DFT results

Q: What does r²SCAN+U give for RbNp2Cl11 [No. 72]?
A: The atomic volume is 37.4 Å³ per atom.

Q: What does PET-MAD-S 1.6 (machine-learned potential) give for CVMo [P-3m1] (2 + 2 superlattice)?
A: The polycrystalline shear modulus in the Voigt-Reuss-Hill approximation is 107.3 GPa, the Hill Young's modulus EH is 279.0 GPa, the C11 is 426.2 GPa, the C12 is 115.0 GPa, the C13 is 146.8 GPa and the C33 is 425.0 GPa.